NaFeAuI5 (C2/c) / r²SCAN+U+rVV10 / unit-cell volume (32 atoms): 1253 Å³ / volume per atom: 39.17 Å³
triclinic BiO$_{12}$Sb$_5$W (No. 1) / r²SCAN / volume of the conventional unit cell (Z = 1): 307.7 Å³